With DFT (r2SCAN), we obtain for AgInPdY (F-43m) an imaginary part of the dielectric constant due to interband transitions at 0.5 eV of 82, an imaginary part of the dielectric constant due to interband transitions at 0.75 eV of 33, an imaginary part of the dielectric constant due to interband transitions at 1 eV of 28, an imaginary part of the dielectric constant due to interband transitions at 1.25 eV of 22, an imaginary part of the dielectric constant due to interband transitions at 1.5 eV of 15 and an imaginary part of the dielectric constant due to interband transitions at 2 eV of 7.4.
Calculations on In4MgRh (Pmma) with DFT (r2SCAN) yield a L* value of 85, an a* coordinate in CIELAB color space of 0.00, a CIELAB b* of 2 and a CIELAB chroma C* of 2.